PET-MAD-S 1.6 (machine-learned potential) predicts that ordered BeCdSe₀.₅Te₁.₅ (R3m) has a volume of the conventional unit cell (hexagonal axes, 24 atoms) of 649.0 Å³ and a volume per atom of 27.04 Å³.
PBEsol predicts that Zr₄C₃N (Pm3̄m) has a volume of the conventional unit cell of 100.1 Å³ and a number of atoms in the cell of 8.
SevenNet-l3i5 (machine-learned potential) predicts that LiAgAsCl₆ (C2) has a volume of the conventional unit cell (Z = 2) of 529.8 Å³.
r²SCAN+rVV10 predicts that TaN (P63/mmc) has a volume of the conventional unit cell (4 atoms) of 42.42 Å³ and a volume per atom of 10.60 Å³.